First-principles data

Crystal	Symmetry	System	Functional	Remark	Result
MgCd2ZnTe4	R3m	-	PBEsol	-	lowest ω_opt(Γ) (< 0 if imaginary) 23.90 cm-1
SrAgGa2Ge	Imm2	-	r²SCAN	-	interband part of Im ε(ω) at a photon energy of 3 eV 15; interband part of Im ε(ω) at a photon energy of 5 eV 5.6
YPSe3S	P-1, #2	-	HSE06	-	electronic dielectric constant 5.59; index of refraction 2.36; optical anisotropy Δn 0.301; reflectance R (hν < E_g) 0.164; electronic polarizability 22.4 Å³ per formula unit
Y4Nb2Sn3C3	C2/c	-	r²SCAN	-	resistivity–mean free path product along the worst axis 64.6 ×10⁻¹⁶ Ω m²
UIr2	Fd-3m	-	r²SCAN	-	unscreened Drude plasma frequency ħω_p 3.46 eV; −ε_1/ε_2 at 633 nm 0.02; solar absorptivity of the opaque material 36 %; light transmittance τ_v of a 10 nm layer 12 %; average interband ε₂ between 800 and 2500 nm 55
Ca3Ni6PtB2	R-3m, #166	-	r²SCAN	metallic, and in good metals electrons carry most of the heat	K/μ 2.00; v_l 5.42 km s⁻¹; transverse elastic wave velocity v_t 2.97 km s⁻¹; mean sound speed 3.31 km s⁻¹; θ_Debye 413 K; lower limit of lattice thermal conductivity 1.1 W m⁻¹ K⁻¹
HfZrCuZn	P4mm, #99	-	r²SCAN	-	DOS near E_F (about ±0.2 eV) 0.958 states/eV per atom; average Fermi velocity 2.376 10⁵ m/s; orientationally averaged unscreened plasma frequency 3.709 eV; intraband plasma energy for polarisation parallel to the basal plane 3.664 eV; bare c-axis plasma frequency ω_p,c 3.799 eV; ρ_0λ averaged over transport directions 12.35 10⁻¹⁶ Ω m²
Ruddlesden-Popper Sr2HfO4	I4/mmm	O vacancy, site 4e at 0 0 0.16, in the growth that favours it most	r2SCAN with HSE06 band edges	further charges may be stable; The perfect crystal gains by a distortion that a defect or a carrier set off in another calculation, so it is probably unstable at 0 K, and these numbers are for the undistorted form	defect formation enthalpy with the Fermi energy at midgap -1.67 eV